Simulation summary

CdLi₂S₄Sn (#31)
functional: r2SCAN+rVV10
unit cell volume: 359.2 Å³
number of atoms in the cell: 16

chalcopyrite MgP₂Sn
functional: PET-OMAD-S (machine-learned potential)
unit cell volume (Z = 4): 397.1 Å³
volume per atom: 24.82 Å³